First-principles data

formula, method, "level position in the gap, E_t − E_VBM [eV]"
"Ca in 250 nm of Ga21In15N36, doped to 3e16 cm⁻³", VASP (HSE06 on PBE+U geometries), 0.4753